Q: What does DFT (r2SCAN) give for Pd₄Au₂Al [No. 1]?
A: The electronic density of states N(EF) with SO coupling is 0.35 per eV per atom.

Task: estimate the r2SCAN+U shifted to the HSE06 gap result for YTiSi₂O₇ [No. 5].
Answer: E_onset (direct absorption, α = 1/μm) 3.34 eV, calculated offset of the absorption onset above the band gap 0.07 eV, E_onset (direct absorption, α = 10/μm) 6.15 eV, optical absorption coefficient for vertical transitions at a wavelength of 589 nm 0.00 per μm and ideal solar cell efficiency η (thickness L = 0.5 μm, direct absorption) 0.9 %

Q: What does hybrid DFT (HSE06) give for KAg(NO₃)₂ (silver potassium nitrate) [No. 15]?
A: The calculated bandgap is 3.9 eV.

Task: estimate the DFT (PBEsol) result for Sc₂AgGa [No. 225] (remark: doubtful: the average over energy may be far from the value at the Fermi level itself, and can even change the other way).
Answer: D(E) averaged from about 0.2 eV below to about 0.2 eV above EF 0.834 states/eV per atom

Task: estimate the DFT (r2SCAN) result for V₁₂GaSi₃ [No. 47].
Answer: number of electrons in occupied 3p states per Si atom 3.2 and occupied Si 3p band center relative to the Fermi level -3.56 eV

Task: estimate the r2SCAN+rVV10 result for C₁₈H₁₂MnN₂O₄ [No. 2].
Answer: nearest-neighbour H–C distance 1.08 Å, nearest-neighbour C–O distance 1.26 Å, nearest-neighbour N–C distance 1.34 Å, distance between nearest carbon atoms 1.38 Å and nearest-neighbour Mn–O distance 2.05 Å

Q: What does r2SCAN+U give for ZnNiCrO(PO₄)₂ [No. 62]?
A: The electron effective mass is 11.00 m_0.

Q: What does r2SCAN+rVV10 give for ordered Sn₀.₂₅Ge₀.₇₅ [No. 166]?
A: The D(E) averaged from about 0.2 eV below to about 0.2 eV above EF is 0.030 states/eV per atom.

Task: estimate the DFT (r2SCAN) result for Ce₆Mg₂₃Sn [No. 225].
Answer: number of electrons in occupied 5d states per Ce atom 2.8, occupied Ce 5d band center relative to the Fermi level -1.21 eV, number of electrons in occupied 4f states per Ce atom 1.1, occupied Ce 4f band center relative to the Fermi level -0.49 eV, number of electrons in occupied 5s states per Sn atom 1.4 and occupied Sn 5s band center relative to the Fermi level -6.80 eV

Task: estimate the PBEsol+DMFT result for ZrRhGa [P-6m2].
Answer: largest persistent d-electron local moment in the paramagnet 0.034 μ_B, highest instantaneous on-site magnetic moment of the d electrons 1.221 μ_B and quasiparticle mass enhancement 1.031

Q: What does DFT (r2SCAN) give for Hf4CN2 [C2/m]?
A: The calculated bandgap is 0.0 eV.

Q: What does DFT (PBEsol) give for the point defect Co_Pt (next to 4 Cu and 8 Pt) in Pt₆CuSb [No. 123] (1 in 24)?
A: The ΔE_sub is 0.4 eV.

Task: estimate the r2SCAN+rVV10 result for C₆H₁₄CuN₈O₁₀ [No. 2].
Answer: average atomic basin volume of copper from Bader analysis 9.2 Å³, average atomic basin volume of carbon from Bader analysis 5.6 Å³, average atomic basin volume of oxygen from Bader analysis 15.3 Å³, average atomic basin volume of nitrogen from Bader analysis 12.5 Å³ and average atomic basin volume of hydrogen from Bader analysis 3.3 Å³

Q: What does DFT (r2SCAN) give for the (100) orthorhombic calcium hafnium oxide surface [No. 62] (2 O termination above CaO)?
A: The occupied surface-state energy referenced to the valence band top is 0.36 eV, the lowest empty surface level below the bottom of the conduction band is 0.22 eV and the mean in-plane tensile surface stress is 0.6 N/m.

Task: estimate the r2SCAN+rVV10 result for La5Bi3Br [P63/mcm].
Answer: number of electrons in occupied 5d states per La atom 2.2, occupied La 5d band center relative to the Fermi level -1.86 eV, number of electrons in occupied 4f states per La atom 0.1, occupied La 4f band center relative to the Fermi level -1.70 eV, number of electrons in occupied 6s states per Bi atom 1.6 and occupied Bi 6s band center relative to the Fermi level -10.92 eV

Task: estimate the hybrid DFT (HSE06) result for GdOI [No. 129].
Answer: calculated electronic band gap of a single layer 4.59 eV

Q: What does hybrid DFT (HSE06) give for K2TaRuO6 [Fm-3m]?
A: The maximum atom-resolved spin moment is 1.782 μ_B.

Task: estimate the DFT (r2SCAN) result for Ce₂YN₃ [No. 71].
Answer: L* value 63, CIELAB a* (+ red, − green) -5, CIELAB b* 15 and chroma (C*ab) 16

Q: What does r2SCAN+U+rVV10 give for CuFeBr2Cl2 [C2]?
A: The net spin moment is 0.0 μB/atom.

Q: What does DFT (r2SCAN) give for Ta₃V₂BeSi₃ [No. 193]?
A: The modulus of rigidity is 138 GPa and the elastic modulus (E) is 341 GPa.

Q: What does r2SCAN+rVV10 give for tetragonal KAlF₄(001) deposited on cubic ZrO₂(110)?
A: The separation work is 0.53 J/m2, the shortest nearest-neighbor distance across the interface is 2.38 Å and the interface dipole potential is -2.52 eV.

Task: estimate the DFT (r2SCAN) result for the (010) Ag₅Ga₂ surface [No. 15].
Answer: surface energy γ 0.7 J/m2

Task: estimate the DFT (r2SCAN) result for Y₄Ru₂Pt [No. 166].
Answer: ħω_p 3.32 eV, root-mean-square Fermi velocity 4.60 ×10⁵ m/s, ρ0λ product 21.4 ×10⁻¹⁶ Ω m², ħω_p,min 2.98 eV, max. plasma freq. 3.48 eV and ρλ product along the best axis 19.6 ×10⁻¹⁶ Ω m²

Task: estimate the r2SCAN+rVV10 with HSE06 band edges result for the point defect Te_Cd in ordered Hg₀.₁₂₅Cd₀.₈₇₅Te [No. 216] (site 24g at 0.0 0.25 0.25, in the growth that favours it most) (remark: further charges may be stable).
Answer: formation energy in the +2 charge state with the Fermi level at the valence band maximum 0.84 eV, formation energy in the +1 charge state with the Fermi level at the valence band maximum 1.03 eV and formation energy in the 0 charge state with the Fermi level at the valence band maximum 1.46 eV